| formula | space group | case | theory | remark | defect formation energy E^f for a mid-gap Fermi level [eV] |
|---|---|---|---|---|---|
| ScOCl | Pmmn, orthorhombic | v_{O} center, growth conditions giving the lowest defect formation energy | r2SCAN+rVV10 with HSE06 band edges | - | -0.25 |
| Ru₂Si₃ | Pbcn, orthorhombic | In_{Si} center, Wyckoff 8d, x = 0.13, y = 0.4, z = 0.4, optimal growth conditions for forming this defect | r2SCAN with HSE06 band edges | - | 1.06 |
| CuZn₂GaS₄ | I4̄2m, tetragonal | Fe_{Zn} center, growth conditions giving the lowest defect formation energy | r2SCAN with HSE06 band edges | further charges may be stable | 0.12 |
| Sr3Mg2Cu2As4 | P-3m1 | Mg on Sr's site, site 2c at 0 0 0.27, in the growth that favours it most | r2SCAN with HSE06 band edges | - | 1.08 |
| PdSe₂O₅ | C2/c, monoclinic | v_{O} center, 8f position, fractional coordinates 0.13, 0.23, 0.13, with the compound's decomposition products as reservoirs | r2SCAN+rVV10 with HSE06 band edges | further charges may be stable | 0.65 |
| Ba6SrZr(BO3)6 | R-3 | N on O's site, site 18f at 0.04 0.15 0.38, in the growth that favours it most | r2SCAN with HSE06 band edges | - | 1.57 |
| ordered SnTe₀.₅S₁.₅ | C2/m, monoclinic | S_{Sn} center, 4i site, fractional coordinates 0.25, 0, 0.5, growth regime where this defect forms most readily | r2SCAN+rVV10 with HSE06 band edges | further charges may be stable | 2.49 |
| Ca₃Cu₂Zn₂As₄ | P3̄m1, trigonal | Ca_{Zn} center, growth conditions giving the lowest defect formation energy | r2SCAN with HSE06 band edges | - | 1.07 |
| Cs₃Al₂Sb₃ | P2₁/m, monoclinic | Cr_{Al} center, growth conditions giving the lowest defect formation energy | r2SCAN+rVV10 with HSE06 band edges | further charges may be stable | 0.64 |
| BaLa₂ZnS₅ | I4/mcm, tetragonal | v_{S} center, 4c site at fractional coordinates (0, 0, 0), growth optimized for forming this defect | r2SCAN with HSE06 band edges | further charges may be stable | -0.30 |
| Cd4Te3S | Pmn21 | Te on Cd's site, site 2a at 0 0.83 0.46, in the growth that favours it most | r2SCAN+rVV10 with HSE06 band edges | - | 1.45 |
| Ca2ZnN2 | I4/mmm | interstitial H, in the growth that favours it most | r2SCAN with HSE06 band edges | - | 0.54 |
| ordered PbZr₀.₈Ti₀.₂O₃ | Cm, monoclinic | v_{Ti} center, growth conditions giving the lowest defect formation energy | r2SCAN with HSE06 band edges | further charges may be stable | 0.04 |
| ordered Mg₀.₇₅Zn₀.₂₅O | Pmmm, orthorhombic | v_{Zn} center, growth conditions giving the lowest defect formation energy | r2SCAN with HSE06 band edges | further charges may be stable | 0.46 |
| BeZnSi₂P₄ | I4̄, tetragonal | Al_{Be} center, growth conditions giving the lowest defect formation energy | r2SCAN with HSE06 band edges | - | -0.04 |
| TlAlGeS3 | P21/m | Ge on Al's site, in the growth that favours it most | r2SCAN with HSE06 band edges | further charges may be stable | 0.29 |
| orthorhombic Cs₂SO₄ | - | Ba_{Cs} center, 4c site at fractional coordinates (0.01, 0.25, 0.2), growth optimized for forming this defect | r2SCAN with HSE06 band edges | further charges may be stable | -0.01 |
| Sr₃AlSb₃ | Cmce, orthorhombic | La_{Sr} center, 16g site at (0.18, 0.2, 0.87), under growth conditions most favorable to the defect | r2SCAN+rVV10 with HSE06 band edges | further charges may be stable | 0.31 |
| SrTe₂F₁₀ | C2/c, monoclinic | Fᵢ center, growth conditions giving the lowest defect formation energy | r2SCAN+rVV10 with HSE06 band edges | - | 0.61 |
| ordered Ca₃SbAs₀.₅P₀.₅ | P2₁/c, monoclinic | C_{As} center, growth conditions giving the lowest defect formation energy | r2SCAN+rVV10 with HSE06 band edges | - | 2.56 |
| Sc₂(SeO₃)₃ | P6₃/m, hexagonal | S_{O} center, 12i site, fractional coordinates 0.17, 0.75, 0.58, growth regime where this defect forms most readily | r2SCAN with HSE06 band edges | further charges may be stable | 3.74 |
| Y₄GeO₈ | Pnma, orthorhombic | v_{Ge} center, growth conditions giving the lowest defect formation energy | r2SCAN with HSE06 band edges | - | 2.30 |
| ErMoO₄F | P2₁/c, monoclinic | O_{F} center, growth conditions giving the lowest defect formation energy | r2SCAN with HSE06 band edges | - | 1.34 |
| Ba₂Sn₃O₈ | C2/m, monoclinic | v_{Ba} center, growth conditions giving the lowest defect formation energy | r2SCAN with HSE06 band edges | - | 3.14 |